Computed values

SrHfO₃ (space group R3̄) | HSE06+BSE | refractive index at 589 nm with excitons 2.001
InHfRuO₆ (space group P4₂nm) | r²SCAN | mean spins with what they induce (Ru) 2.92 μB
LaU2O7 (space group P21/m) | r2SCAN+U | mean Bader charge (La) 2.17 e | mean Bader charge (U) 2.97 e | mean Bader charge (O) -1.16 e
C₁₂H₉Cl₅FeN₃P₃ (space group P2₁/m) | r2SCAN+rVV10 shifted to the HSE06 gap | refractive index at long wavelengths 1.79 | electronic permittivity 3.21 | refractive index at 589 nm 1.83 | birefringence at long wavelengths 0.159 | birefringence at 589 nm 0.198 | Abbe number 26
AuCdAlS₃ (space group Cm) | r²SCAN | lowest optical phonon at the zone centre (negative if imaginary) -49.13 cm⁻¹
YbBr3 (space group R-3) | r2SCAN+rVV10 | energy above hull 0.0 meV/atom | cohesive energy 3.54 eV/atom | density 5.25 g/cm³ | formation energy with spin-orbit coupling -1.888 eV/atom; vs measured: density 5.117 g/cm³ (trigonal), formation enthalpy -775 kJ/mol (298 K)
TaNiGa (space group F4̄3m), under biaxial strain of +2% in the (001) plane | r²SCAN | lowest optical phonon at the zone centre (negative if imaginary) 185.8 cm⁻¹
Rb₃NaTl₂Cl₆ (space group C2/m) | r2SCAN+rVV10 | field gradient Vzz (Na) 0.093 ×10²¹ V/m² | field gradient's asymmetry (Na) 0.85 | quadrupole coupling size (Na) 0.233 MHz | highest NQR line (Na) 0.130 MHz | field gradient Vzz (Tl) 3.67 ×10²¹ V/m² | field gradient's asymmetry (Tl) 0.13
Y₄CoCu₃ (space group Pmm2) | r²SCAN | net magnetic moment 0.1 μB/atom
Y₂FeGe₂ (space group C2/m) | r²SCAN | field gradient Vzz (Fe) -3.05 ×10²¹ V/m² | field gradient's asymmetry (Fe) 0.83
ZnSe(110)/SrZnO₂(001) | r2SCAN+rVV10 with HSE06 band edges | valence offset (film less substrate) 1.63 eV | conduction offset (film less substrate) 0.120 eV
ScZr2 (space group Cmcm) | r²SCAN | elastic constant (C11) 152 GPa | elastic constant (C12) 46.7 GPa | elastic constant (C13) 50.1 GPa | elastic constant (C22) 146 GPa | elastic constant (C23) 52.3 GPa | elastic constant (C33) 143 GPa